Calculated properties

Compound & Space group & Method & Result \\
\hline
Al7Ga2Mo2 & C2/m & r2SCAN meta-GGA & ε_2 at 0.5 eV excluding the intraband (Drude) term 36; ε_2 at 0.75 eV excluding the intraband (Drude) term 20; ε_2 at 1 eV excluding the intraband (Drude) term 16; ε_2 at 1.25 eV excluding the intraband (Drude) term 20; ε_2 at 1.5 eV excluding the intraband (Drude) term 20; ε_2 at 2 eV excluding the intraband (Drude) term 18 \\
Bi3Sr & Immm & r2SCAN+rVV10 & ε_2 at 0.5 eV excluding the intraband (Drude) term 41; ε_2 at 0.75 eV excluding the intraband (Drude) term 40; ε_2 at 1 eV excluding the intraband (Drude) term 38; ε_2 at 1.25 eV excluding the intraband (Drude) term 36; ε_2 at 1.5 eV excluding the intraband (Drude) term 32; ε_2 at 2 eV excluding the intraband (Drude) term 23 \\
TiHf2C2 & C2/m & r2SCAN meta-GGA & ε_2 at 3 eV excluding the intraband (Drude) term 11; ε_2 at 5 eV excluding the intraband (Drude) term 8.2 \\
Mg3Ca2 & P4/mmm & r2SCAN meta-GGA & ε_2 at 0.5 eV excluding the intraband (Drude) term 61; ε_2 at 0.75 eV excluding the intraband (Drude) term 27; ε_2 at 1 eV excluding the intraband (Drude) term 17; ε_2 at 1.25 eV excluding the intraband (Drude) term 18; ε_2 at 1.5 eV excluding the intraband (Drude) term 13; ε_2 at 2 eV excluding the intraband (Drude) term 7.8 \\
LaRhSb & I41md & r2SCAN+rVV10 & ε_2 at 0.5 eV excluding the intraband (Drude) term 40; ε_2 at 0.75 eV excluding the intraband (Drude) term 26; ε_2 at 1 eV excluding the intraband (Drude) term 18; ε_2 at 1.25 eV excluding the intraband (Drude) term 24; ε_2 at 1.5 eV excluding the intraband (Drude) term 19; ε_2 at 2 eV excluding the intraband (Drude) term 16 \\
Ga4Au2Hf3 & C2/m & r2SCAN meta-GGA & ε_2 at 0.5 eV excluding the intraband (Drude) term 43; ε_2 at 0.75 eV excluding the intraband (Drude) term 30; ε_2 at 1 eV excluding the intraband (Drude) term 29; ε_2 at 1.25 eV excluding the intraband (Drude) term 26; ε_2 at 1.5 eV excluding the intraband (Drude) term 27; ε_2 at 2 eV excluding the intraband (Drude) term 21 \\
Pd4ScLa2Si3 & P-4m2 & r2SCAN meta-GGA & ε_2 at 3 eV excluding the intraband (Drude) term 8.3; ε_2 at 5 eV excluding the intraband (Drude) term 8.4 \\
AgPdMg2 & Fm-3m & r2SCAN meta-GGA & ε_2 at 0.5 eV excluding the intraband (Drude) term 36; ε_2 at 0.75 eV excluding the intraband (Drude) term 21; ε_2 at 1 eV excluding the intraband (Drude) term 6.9; ε_2 at 1.25 eV excluding the intraband (Drude) term 3.5; ε_2 at 1.5 eV excluding the intraband (Drude) term 2.0; ε_2 at 2 eV excluding the intraband (Drude) term 2.1 \\
Fe2U3Ge7 & Cmmm & r2SCAN meta-GGA & ε_2 at 0.5 eV excluding the intraband (Drude) term 51; ε_2 at 0.75 eV excluding the intraband (Drude) term 40; ε_2 at 1 eV excluding the intraband (Drude) term 31; ε_2 at 1.25 eV excluding the intraband (Drude) term 28; ε_2 at 1.5 eV excluding the intraband (Drude) term 26; ε_2 at 2 eV excluding the intraband (Drude) term 21 \\
TaZr2Ge2 & P4/mbm & r2SCAN meta-GGA & ε_2 at 0.5 eV excluding the intraband (Drude) term 47; ε_2 at 0.75 eV excluding the intraband (Drude) term 30; ε_2 at 1 eV excluding the intraband (Drude) term 30; ε_2 at 1.25 eV excluding the intraband (Drude) term 29; ε_2 at 1.5 eV excluding the intraband (Drude) term 23; ε_2 at 2 eV excluding the intraband (Drude) term 16 \\
Y2CaSi2 & P4/mbm & r2SCAN meta-GGA & ε_2 at 3 eV excluding the intraband (Drude) term 14; ε_2 at 5 eV excluding the intraband (Drude) term 8.2 \\
Pt3K2CsP2 & R-3m & r2SCAN+rVV10 & ε_2 at 3 eV excluding the intraband (Drude) term 5.6; ε_2 at 5 eV excluding the intraband (Drude) term 4.6 \\
GaNi3LaB & P6/mmm & r2SCAN meta-GGA & ε_2 at 3 eV excluding the intraband (Drude) term 11; ε_2 at 5 eV excluding the intraband (Drude) term 9.4 \\
LaPtAu & C2/m & r2SCAN meta-GGA & ε_2 at 0.5 eV excluding the intraband (Drude) term 57; ε_2 at 0.75 eV excluding the intraband (Drude) term 28; ε_2 at 1 eV excluding the intraband (Drude) term 23; ε_2 at 1.25 eV excluding the intraband (Drude) term 18; ε_2 at 1.5 eV excluding the intraband (Drude) term 15; ε_2 at 2 eV excluding the intraband (Drude) term 13 \\
Al7Au4Mg3 & C2/m & r2SCAN meta-GGA & ε_2 at 0.5 eV excluding the intraband (Drude) term 87; ε_2 at 0.75 eV excluding the intraband (Drude) term 68; ε_2 at 1 eV excluding the intraband (Drude) term 60; ε_2 at 1.25 eV excluding the intraband (Drude) term 45; ε_2 at 1.5 eV excluding the intraband (Drude) term 33; ε_2 at 2 eV excluding the intraband (Drude) term 23 \\
Ga2TiSc & P4/mmm & r2SCAN meta-GGA & ε_2 at 0.5 eV excluding the intraband (Drude) term 25; ε_2 at 0.75 eV excluding the intraband (Drude) term 22; ε_2 at 1 eV excluding the intraband (Drude) term 25; ε_2 at 1.25 eV excluding the intraband (Drude) term 25; ε_2 at 1.5 eV excluding the intraband (Drude) term 25; ε_2 at 2 eV excluding the intraband (Drude) term 15 \\